Calculated properties

In2TiF6 (space group P-3m1) by rSCAN (remark: doubtful: it includes the strain energy of another functional's geometry) => E_f -2.9 eV atom⁻¹
TiMoP2 (space group P-3m1) by r2SCAN meta-GGA => E_f -0.9 eV atom⁻¹
GaAl3InBAs6 (space group Cm) by HSE06 hybrid DFT => E_f -0.3 eV atom⁻¹
ScAuP2Se6 (space group P-31c) by r2SCAN+D3(BJ) => E_f -0.5 eV atom⁻¹